Q: What does DFT-r2SCAN give for Sc₅TiCu₄ (P4/mmm, tetragonal)?
A: The field gradient Vzz (Ti) is -0.04 ×10²¹ V/m², the field gradient's asymmetry (Ti) is 0.00, the quadrupole coupling size (Ti) is 0.245 MHz and the highest NQR line (Ti) is 0.053 MHz.

Q: What does DFT-r2SCAN give for FrClO₄ (Pnma, orthorhombic)?
A: The field gradient Vzz (Fr) is -6.69 ×10²¹ V/m², the field gradient's asymmetry (Fr) is 0.18, the field gradient Vzz (Cl) is -0.27 ×10²¹ V/m², the field gradient's asymmetry (Cl) is 0.90, the quadrupole coupling size (Cl) is 0.538 MHz and the highest NQR line (Cl) is 0.303 MHz.